Calculated properties

KBa3Bi2In2O12 (R-3m); DFT-r2SCAN; rms group velocity of electrons at the Fermi energy 2.42 10⁵ m/s; a-axis plasma energy ħω_p 1.39 eV; plasma frequency along the b axis 1.39 eV; ωp,c 0.70 eV
NbCoGe (Pnma); DFT-r2SCAN; rms group velocity of electrons at the Fermi energy 2.05 10⁵ m/s